Formula	Space group	Case	Functional	Remark	ΔE_sub [eV]
HfTi₂B₄	Immm	Zr replacing Ti (ZrTi), on 1 of 10 sublattice sites	DFT-PBEsol	-	0.6
AuAg2	I4/mmm	Pd substituting for Ag, 1 in 18	hybrid DFT (HSE06)	doubtful	-0.5
TiNbMoAl	P4mm	Hg substituting for Al, 1 in 8	r2SCAN+SOC	-	0.9
Sb₈Se₃	C2/m	S replacing Se (SSe) (3-fold site), on 1 of 9 sublattice sites	rVV10	-	-0.1